{"compound": "Heusler ScPd2Sn", "space_group": "Fm-3m", "system": "+2% uniaxial strain along [001]", "method": "r²SCAN", "in-plane ρλ product [10⁻¹⁶ Ω m²]": 14.39, "ρλ product along [001] [10⁻¹⁶ Ω m²]": 13.65, "energy difference ΔE with respect to the unstrained lattice [meV atom⁻¹]": 0.884, "uniaxial stress (tension positive) [GPa]": 0.798}
{"compound": "Ta2W2Cu", "space_group": "I4/mmm", "method": "GGA-PBEsol", "in-plane ρλ product [10⁻¹⁶ Ω m²]": 11.20, "ρλ product along [001] [10⁻¹⁶ Ω m²]": 17.24, "isotropic Poisson ratio (VRH)": 0.342, "polycrystalline longitudinal sound velocity [km s⁻¹]": 4.630, "polycrystalline shear wave velocity [km s⁻¹]": 2.267, "θ_D^el [K]": 303.0}
{"compound": "AgSrBa₂", "space_group": "P4/mmm, No. 123", "method": "optB88-vdW", "in-plane ρλ product [10⁻¹⁶ Ω m²]": 22.19, "ρλ product along [001] [10⁻¹⁶ Ω m²]": 23.91}
{"compound": "D022 Ni₃V", "method": "GGA-PBEsol", "in-plane ρλ product [10⁻¹⁶ Ω m²]": 11.96, "ρλ product along [001] [10⁻¹⁶ Ω m²]": 11.33}
{"compound": "Ba2Ag", "space_group": "P-3m1", "method": "r²SCAN", "in-plane ρλ product [10⁻¹⁶ Ω m²]": 26.70, "ρλ product along [001] [10⁻¹⁶ Ω m²]": 20.66}
{"compound": "AuNbTi", "space_group": "P4/nmm, No. 129", "method": "GGA-PBEsol", "in-plane ρλ product [10⁻¹⁶ Ω m²]": 7.394, "ρλ product along [001] [10⁻¹⁶ Ω m²]": 16.28, "isotropic Poisson ratio (VRH)": 0.348, "polycrystalline longitudinal sound velocity [km s⁻¹]": 4.663, "polycrystalline shear wave velocity [km s⁻¹]": 2.254, "θ_D^el [K]": 294.7}
{"compound": "CuCoY₂C", "space_group": "P4/mmm, No. 123", "system": "on the lattice of Y2CoPdC", "method": "GGA-PBEsol", "in-plane ρλ product [10⁻¹⁶ Ω m²]": 19.86, "ρλ product along [001] [10⁻¹⁶ Ω m²]": 10.69}